Calculated properties

Formula; Space group; Functional; Result
TiPdSi; P-62m, #189; DFT (PBEsol); "conventional cell volume 130.6 Å³; number of atoms in the cell 9"
berlinite AlPO4; -; hybrid DFT (HSE06); volume of the conventional unit cell (18 atoms) 240.8 Å³
KGaAsH; P3m1; DFT (PBEsol); "unit cell volume 83.34 Å³; number of atoms in the cell 4"
Lu2Sc7N9; R-3, #148; hybrid DFT (HSE06); "cell volume (hexagonal axes, 54 atoms) 636.1 Å³; volume per atom 11.78 Å³"
Hf3Cr2C2N3; I4mm; DFT (r2SCAN); cell volume (Z = 2) 220.9 Å³
Sr2FeCuO6; Fm-3m, #225; DFT (PBEsol); "volume of the unit cell 441.2 Å³; number of formula units Z 4"
Si2GeN4; P21/m, #11; PET-MAD-S 1.6 (machine-learned potential); unit cell volume (14 atoms) 153.9 Å³
ZnCdSn2O6; R3, #146; DFT (r2SCAN); "cell volume (hexagonal axes) 355.8 Å³; number of atoms in the cell 30"
Hg3S2Te; P63mc, #186; SevenNet-0 (machine-learned potential); "volume of the unit cell 362.8 Å³; number of formula units Z 2; volume per atom 30.23 Å³"
Tl2TiF6; P-3m1; r²SCAN+rVV10; "unit cell volume 140.2 Å³; number of formula units Z 1; volume per atom 15.58 Å³"
Mg2CdZnSe4; Amm2, #38; DFT (r2SCAN); "conventional cell volume 415.9 Å³; number of atoms in the cell 16; volume per atom 25.99 Å³"
TiWCl6; P-31m, #162; r²SCAN+U+rVV10; "volume of the conventional unit cell 199.0 Å³; number of atoms in the cell 8; volume per atom 24.87 Å³"
KLi3Br4; I-42m, #121; DFT (r2SCAN); "unit cell volume 432.0 Å³; number of formula units Z 2"
Rb2KRhCl6; P-3m1; r²SCAN+rVV10+SOC; "volume of the unit cell 314.3 Å³; number of atoms in the cell 10"
Ti2MoSn; Cmcm; DFT (r2SCAN); unit cell volume (16 atoms) 274.1 Å³
Nb4P2N3; P-3m1, #164; DFT (r2SCAN); volume of the conventional unit cell (9 atoms) 112.2 Å³
GeSb; F-43m, #216; MACE-MPA-0 (machine-learned potential); "volume of the unit cell 268.7 Å³; number of formula units Z 4"
Ga2Te3; I41md; DFT (LDA); "volume of the conventional unit cell 658.1 Å³; number of atoms in the cell 20"
Rb2BaCdF6; P21/c, #14; DFT (r2SCAN); "volume of the conventional unit cell 398.4 Å³; number of atoms in the cell 20"
Li5NiN2; Pmmm, #47; DFT (r2SCAN); "cell volume V 83.92 Å³; number of formula units Z 1"
SiHS; R-3, #148; DFT (r2SCAN); "volume of the unit cell (hexagonal axes) 1373 Å³; number of atoms in the cell 54"
Pb3ZnSn2Te6; Amm2; DFT (r2SCAN); "unit cell volume 785.8 Å³; number of atoms in the cell 24"
Cs2NiP2; Cmcm, #63; DFT (r2SCAN); unit-cell volume (20 atoms) 602.4 Å³
Sr2MgWO6; Fm-3m; PET-MAD-S 1.6 (machine-learned potential); volume of the unit cell (Z = 4) 494.8 Å³